1. Ti2MnRh3 in Cmmm: r2SCAN + SOC spin magnetisation 0.60 T
2. Pt2CoAl in I4/mmm, #139: r2SCAN + SOC spin magnetisation 0.46 T